HSE06@PBE gives SnGeO4 (100) (space group P-421m) (d_slab = 6.9 Å) a calculated band gap of 3.40 eV. GLLB-SC gives the magnesium lead selenide MgPbSe2 (space group R-3m) a mean electron mass of 0.28 m_e. r²SCAN+D3(BJ) gives Ga2SeS (space group P63mc) (ε_biax = -0.5% in the (0001) plane) a mean electron mass of 0.48 m_e. G0W0@r²SCAN (with r²SCAN's spin-orbit coupling added) predicts that Sr4As2BrCl (space group P2/m) has a calculated least direct gap by G0W0 with spin-orbit coupling of 2.45 eV and a calculated excess of the least direct gap over the band gap by G0W0 with spin-orbit coupling of 0.00 eV. r²SCAN+rVV10 predicts that the sodium bismuth sulfide NaBiS2 (space group Fd-3m) has a mean electron mass of 0.36 m_e. DFT (PBE) gives ThSbTe (space group P4/nmm) a density of 8.84 g/cm³, an energy above competing phases of -47 meV/atom, a cohesive energy of 4.84 eV/atom and a states at Fermi level of 0.51 per eV per atom. hybrid DFT (HSE06) predicts that the lithium aluminum telluride LiAlTe2 (space group I-42d) has a calculated least direct gap of 3.12 eV, a density of 4.01 g/cm³ and an energy above competing phases of -68 meV/atom. DFT (r2SCAN) predicts that the rubidium copper tantalum sulfide Rb2CuTaS4 (space group Fddd) has a bulk modulus of 20 GPa.